Computed values

monoclinic intermetallic Ca₈GaAl₂ in C2/m was studied in r2SCAN, where its formation energy equals -0.24 eV per atom.